Computed values

Compound  Space group  Functional  Remark  Result
triclinic Ag2Mo2O7  -  r2SCANh  -  volume of the conventional unit cell (Z = 2) 293.0 Å³
WTiO4  Pmn21, No. 31  GGA-PBEsol  -  volume of the conventional unit cell (Z = 2) 129.1 Å³
Mg2NbN3  C2/c, No. 15  SevenNet-0 (machine-learned potential)  -  volume of the conventional unit cell (24 atoms) 302.8 Å³; volume per atom 12.62 Å³
AgS3I  Pmna, No. 53  r2SCAN+rVV10  -  volume of the conventional unit cell 509.6 Å³; number of formula units Z 4
LiMnFe2O4  P-1  r2SCAN+U  -  volume of the conventional unit cell (Z = 1) 79.76 Å³; volume per atom 9.970 Å³
Ca3SiS  P3m1  WC  -  volume of the conventional unit cell (5 atoms) 136.3 Å³; volume per atom 27.27 Å³
EuBi2O4I  P4/mmm, No. 123  GGA-PBE  -  volume of the conventional unit cell (8 atoms) 155.1 Å³
NaSc2AuO4  C2/m, No. 12  MACE-MPA-0 (machine-learned potential)  -  volume of the conventional unit cell (16 atoms) 230.0 Å³; volume per atom 14.38 Å³
WMo3Te8  R3m, No. 160  r2SCAN+rVV10  -  volume of the conventional unit cell (hexagonal axes) 930.6 Å³; number of atoms in the cell 36
CaLaPd4Ga2  P-6m2, No. 187  r²SCAN  -  volume of the conventional unit cell (8 atoms) 159.7 Å³
In4Al2P3Sb2As  Cm  PET-OMAD-S (machine-learned potential)  -  volume of the conventional unit cell 639.4 Å³; number of atoms in the cell 24; volume per atom 26.64 Å³
Cu3AsS2Se2  Fmm2, No. 42  r²SCAN  -  volume of the conventional unit cell 630.3 Å³; number of formula units Z 4; volume per atom 19.70 Å³
stannite Cu2ZnSiS4  -  r2SCAN+rVV10  -  volume of the conventional unit cell 282.9 Å³; number of formula units Z 2
beta-Mn2V2O7  -  r2SCAN+U  -  volume of the conventional unit cell 279.6 Å³; number of atoms in the cell 22; volume per atom 12.71 Å³
L12 Pd3Au  -  PET-OMAD-S (machine-learned potential)  -  volume of the conventional unit cell 60.49 Å³; number of atoms in the cell 4
ZrTeSe  F-43m, No. 216  r2SCAN+rVV10  -  volume of the conventional unit cell 1399 Å³; number of formula units Z 16; volume per atom 29.14 Å³
Ca12Al14O33  I-4, No. 82  GGA-PBE  -  volume of the conventional unit cell (118 atoms) 1762 Å³
CsKOs4O12  I-4m2  SevenNet-0 (machine-learned potential)  doubtful  volume of the conventional unit cell 539.2 Å³; number of formula units Z 2
CaBiPO6  P312, No. 149  HSE  -  volume of the conventional unit cell 111.0 Å³; number of atoms in the cell 9
CsPbCO3F  P-6m2, No. 187  SevenNet-l3i5 (machine-learned potential)  -  volume of the conventional unit cell (7 atoms) 131.4 Å³
K4WO4Te  P3m1, No. 156  r2SCAN+rVV10  -  volume of the conventional unit cell (10 atoms) 246.0 Å³; volume per atom 24.60 Å³
K2MgGeO4  I-4, No. 82  vdW-DF-C09  -  volume of the conventional unit cell (16 atoms) 244.6 Å³; volume per atom 15.29 Å³
CrIr2O7  P21/c, No. 14  r2SCAN+rVV10  -  volume of the conventional unit cell 405.2 Å³; number of formula units Z 4; volume per atom 10.13 Å³
AgZr2Al  P4/mmm, No. 123  r²SCAN  -  volume of the conventional unit cell (Z = 1) 77.43 Å³